DFT results

When chalcopyrite CuInS₂ is calculated with r2SCAN meta-GGA, the ΔE(VB1–VB2) is 0.00 eV.